Within r²SCAN+rVV10, the (111) surface of simple cubic Bi (terminated by a half-occupied layer of Bi over Bi) is found to have a tensile surface stress averaged over directions of 0.4 N/m.
The (101̄0) surface of ZrPtGa (P6̄2c) (terminated by Zr over Zr and 2 Pt) was studied in r2SCAN meta-GGA, where its tensile surface stress averaged over directions equals 1.8 N/m.
The (100) surface of NdCoSi₃ (I4mm) (terminated by NdCoSi₃ over NdCoSi₃) was studied in r2SCAN meta-GGA, where its tensile surface stress averaged over directions equals 2.1 N/m.
Within r2SCAN meta-GGA, the (001) surface of Ru₂P (Pnma) (terminated by Ru over P) is found to have a tensile surface stress averaged over directions of -0.4 N/m.
The (110) surface of PuOsB4 (Cmmm) (ending in 2 B over Pu) was studied in r2SCAN meta-GGA, where its tensile surface stress averaged over directions equals 1.6 N/m.
The (100) surface of TiGe (Pnma) (terminated by Ge over Ti) was studied in r2SCAN meta-GGA, where its tensile surface stress averaged over directions equals 2.4 N/m.
The (100) surface of 2-MnP4 (P-1) (ending in P over P and P) was studied in r2SCAN meta-GGA, where its tensile surface stress averaged over directions equals 3.0 N/m.
Within r2SCAN meta-GGA, the (201̄) surface of NiV₂S₄ (C2/m) (terminated by S over VS) is found to have a tensile surface stress averaged over directions of 1.6 N/m.